Calculated properties

With GGA-PBE, we obtain for B19 VPt [Pmma] a volume of the unit cell of 57.68 Å³ and a number of atoms in the cell of 4.
With SG4, we obtain for Au3In [Pm-3m] a unit cell volume of 71.41 Å³ and a number of atoms in the cell of 4.
With r2SCAN+U+rVV10, we obtain for Cl10Cs3OW2 [I4/mmm] a conventional cell volume of 958.7 Å³, a number of atoms in the cell of 32 and a volume per atom of 29.96 Å³.
With r²SCAN, we obtain for NbRh2Zn [I4/mmm] a cell volume of 116.5 Å³ and a number of atoms in the cell of 8.